1. Zr₆VGa₂, film with its surfaces parallel to the (101̄0) planes, about 13 Å thick (on the ordered crystal's own axes), with In for the outermost Ga: HSE06 electron work function 3.84 eV
2. double perovskite La₂CoFeO₆ [R3̄, No. 148]: r2SCAN+U upper limit of the phonon spectrum 693 1/cm, average phonon frequency 323 1/cm, Debye characteristic temperature from the first moment of the phonon spectrum 620 K, largest phonon band gap 45 1/cm, vibrational zero-point energy 60.1 meV per atom, constant-volume specific heat (Cv, 298 K) 0.408 kJ/(kg K)
3. SrLuCuS3 [Cmcm], S vacancy, site 8f at 0 0.37 0.56: r2SCAN with HSE06 band edges (remark: further charges may be stable) no-phonon line energy for electron trapping by the defect in charge state +2 1.17 eV, reorganisation energy λ for electron capture by a centre of charge +2 0.68 eV, average phonon energy ⟨ħω⟩ for electron trapping at a defect of charge +2 18 meV, HR factor S, lower limit (e⁻ capture, charge state +2) 38.1, classical barrier for nonradiative electron capture in the +2 charge state 0.09 eV, emission peak energy for radiative electron capture in charge state +2 0.48 eV
4. GaN, Brᵢ migration, q=-1: CCSD(T) embedded in RPA+ (remark: this method missed its lab check) ΔEm for three-dimensional migration 1.49 eV
5. ZrNbTe₃ [C2/m, No. 12]: r2SCAN+rVV10 ε″ (interband, 3 eV) 16, ε″ (interband, 5 eV) 12
6. SrAs₃ [C2/m, No. 12]: HSE06 ΔHf -0.70 eV per atom
7. P4̄m2 Si₃Ge(112) [diamond structure (110)] on a Pm3̄m KHgF₃(110) substrate: r2SCAN+rVV10 with HSE06 band edges valence-band edge of the film above that of the substrate 1.78 eV, conduction-band edge of the film above that of the substrate 0.440 eV
8. AgSbF6 [Fm-3m]: r2SCAN elastic stiffness constant C11 62.8 GPa, elastic stiffness constant C12 15.3 GPa, elastic stiffness constant C44 1.1 GPa
9. PbCdO3 [Pnma]: r2SCAN with spin–orbit coupling (remark: The undoped crystal's own electrons and holes change the coefficient by 10 μV/K or more up to 10¹⁹ per cm³ at 300 K, up to 10²⁰ at 600 K and up to 10²¹ at 900 K, and the second set's often at heavier doping and lower temperature too. Those values, of which some even have their sign reversed, hang on the gap, and on giving electrons and holes the same relaxation time. r2SCAN usually makes a gap too narrow) intrinsic a-axis thermopower at room temperature -224 μV K⁻¹, intrinsic a-axis thermopower at 600 K -123 μV K⁻¹, intrinsic a-axis thermopower at 900 K -104 μV K⁻¹, thermoelectric power of the undoped crystal parallel to the b axis at 600 K -134 μV K⁻¹, thermoelectric power of the undoped crystal parallel to the b axis at 900 K -111 μV K⁻¹
10. LiPdPt₆ [Fm3̄m, No. 225]: r2SCAN ΔHf -0.27 eV per atom
11. NaTlOsF6 [P312]: r2SCAN principal EFG component Vzz at the F site 13.9 ×10²¹ V/m², ηQ(F) 0.47
12. Pt12Si5P [P4/mmm]: r2SCAN mass per unit volume 14.98 g/cm3, energy above the convex hull of competing phases 34 meV per atom, energy of cohesion 5.94 eV per atom, D(EF) 0.27 per eV per atom
13. Sr₃BiP [P2₁/c, No. 14]: r2SCAN shifted to the HSE06 gap with spin–orbit coupling principal refractive index at 589 nm (axis inclined 7° to c) 3.05, refractive index nb at 589 nm 3.27, 589 nm index of refraction with vibration direction approximately normal to (100) 3.54
14. Zr₃GeO₈ [I4̄2m, No. 121]: HSE06 calculated smallest direct band-gap energy Eg,dir 5.93 eV
15. Al₂NP [Pmn2₁, No. 31], +1% biaxial strain in the (001) plane: BLYP calculated energy band gap 0.42 eV
16. Co6NiAs4 [P-6m2]: r2SCAN with spin–orbit coupling nickel orbital moment m_orb for S ∥ a 0.048 μ_B
17. Heusler TaCo₂Ga, -1.2% biaxial strain in the (001) plane: PBEsol (remark: without LO-TO splitting) top zone-centre optical mode 223 1/cm
18. TlBa₃Br₇ [Cmcm, No. 63]: r2SCAN+rVV10 Tl 6s orbital occupancy per atom 2.0, VBM-referenced center of mass of the occupied Tl 6s partial DOS -3.14 eV, Tl 6p orbital occupancy per atom 0.8, Ba 5p orbital occupancy per atom 6.0, VBM-referenced center of mass of the occupied Ba 5p partial DOS -11.69 eV, Br 4p orbital occupancy per atom 5.7
19. monoclinic ZrO2 [P21/c], Mg on Zr's site next to Mg on Zr's site: PBE0 (remark: the host may rearrange around Mg_Zr–Mg_Zr(0); the host may rearrange around Mg_Zr–Mg_Zr(-1)) (-1/0) level relative to the valence band maximum 2.02 eV
20. RbGeSbBr6 [P312], +2% uniaxial strain along [0001]: PBEsol+SOC calculated energy band gap 2.43 eV
21. Ca₃HgO₄ [R3̄, No. 148]: r2SCAN shear elastic modulus 37 GPa, Young's modulus (Y) 102 GPa
22. YZn₁₁Ge [C2/m, No. 12]: r2SCAN ε″ (interband, 3 eV) 18, ε″ (interband, 5 eV) 4.4
23. Pb₂CuPuS₅ [Cmc2₁, No. 36]: r2SCAN plasma frequency 0.92 eV, Fermi velocity vF (rms) 1.42 ×10⁵ m/s, bulk resistivity × electron mean free path 86.5 ×10⁻¹⁶ Ω m², ωp,min 0.29 eV, plasma frequency along the direction where it is highest 1.47 eV, ρλ product along the best axis 35.7 ×10⁻¹⁶ Ω m²
24. CdZn3Au2Ga2S8 [P1]: r2SCAN ΔHf -0.69 eV per atom
25. Sr₂CaO₃ [P3̄m1, No. 164]: r2SCAN thermal expansion contribution to the band gap temperature coefficient at room temperature 0.03 meV/K, band gap shift due to zero-point lattice expansion 6 meV, thermal expansion contribution to the band gap renormalization at room temperature (including zero-point expansion) 13 meV
26. BaBi₂O₄ [C2/m, No. 12], -1.2% biaxial strain in the (100) plane: r2SCAN+D3(BJ) lowest optical phonon frequency at Γ (imaginary shown as negative) 36.98 1/cm
27. fluor-topaz (Al₂SiO₄F₂), v_O⁰, site 4c at 0.03 0.25 0.3, O-rich: r2SCAN ΔEf 6.88 eV
28. SiAsN₃ [P2₁, No. 4]: r2SCAN shear elastic modulus 90 GPa, Young's modulus (Y) 215 GPa
29. In₂AsPS₆ [Pmmn, No. 59]: r2SCAN me* 1.07 m₀
30. ordered SrSe₀.₇₅S₀.₂₅ [R3̄m, No. 166], v_Se, site 6c at 0 0 0.25: DD-RSH-CAM (remark: further charges may be stable) (+1/+2) level relative to the valence band maximum 1.97 eV, (+1/+2) level's depth below the conduction band minimum 1.81 eV, (0/+1) level relative to the valence band maximum 3.06 eV, (0/+1) level's depth below the conduction band minimum 0.72 eV
31. CaBi₂MnO₆ [R3, No. 146]: r2SCAN+U AFM–PM transition temperature TN 3.3 K, TMF 6.1 K, Curie–Weiss temperature -11 K, width of the magnon spectrum 1.7 meV, maximum magnon velocity v_max 1.1 km s⁻¹, slowest magnon speed 0.41 km s⁻¹
32. RbAgF₂ [R3̄m, No. 166]: vdW-DF2 volume per atom 25.7 A^3/atom